At the PBEsol level, CuFeCoGe2 in Pmma shows a volume of the unit cell (10 atoms) of 124.3 Å³ and a volume per atom of 12.43 Å³.
At the r2SCAN level, BaZnIn$_3$ in I4mm, no. 107 shows a volume of the unit cell of 274.2 Å³ and a number of formula units Z of 2.
According to PBEsol, BaIrIn$_4$ in Pmma, no. 51 has a volume of the conventional unit cell (12 atoms) of 296.7 Å³.
At the r2SCAN level, Y$_3$RhAlIn$_2$Ge$_2$ in Ama2, no. 40 shows a volume of the unit cell of 760.7 Å³ and a number of atoms in the cell of 36.
According to MACE-MPA-0 (machine-learned potential), Ba$_4$AsP in P4/mmm, no. 123 has a conventional cell volume (6 atoms) of 236.1 Å³.
According to SOGGA11, Pt7Cu2 in P-31m has a unit-cell volume (9 atoms) of 131.7 Å³ and a volume per atom of 14.63 Å³.
According to r2SCAN, Sc$_3$Se$_8$ in R$\bar{3}$, no. 148 has a volume of the conventional unit cell (hexagonal axes) of 829.6 Å³, a number of atoms in the cell of 33 and a volume per atom of 25.14 Å³.
According to PBEsol, Hg$_2$Pb$_2$Te$_3$Se in Fmm2, no. 42 has a unit cell volume of 1232 Å³ and a number of formula units Z of 4.